Computed values

Task: estimate the derived from diffusion Monte Carlo on cohesion (with LDA's fixed nodes) and from the RPA on formation and cohesion (on r²SCAN's orbitals) result for beta-Si3N4 (space group P63/m).
Answer: RPA underbinding in the cohesive energy 0.25 eV atom⁻¹

Q: What does derived from diffusion Monte Carlo on cohesion (with LDA's fixed nodes) and from the RPA on formation and cohesion (on r²SCAN's orbitals) give for AlOI (space group No. 29)?
A: The RPA underbinding in the cohesive energy is 0.23 eV atom⁻¹.